Simulation summary

PBE+D3(BJ) gives ZnCl2 (Ibam) a volume of the conventional unit cell of 310.9 Å³, a number of formula units Z of 4 and a volume per atom of 25.91 Å³.
PET-OMat-S (machine-learned potential) predicts that Nb3Mo3NiAl (Pmm2) has a volume of the conventional unit cell of 128.2 Å³, a number of atoms in the cell of 8 and a volume per atom of 16.03 Å³.
DFT (r2SCAN) gives BaYSn (P4/nmm) a volume of the conventional unit cell (6 atoms) of 226.5 Å³.
DFT (PBE) predicts that Ta2VB6 (R-3m) has a volume of the conventional unit cell (hexagonal axes, 27 atoms) of 239.1 Å³.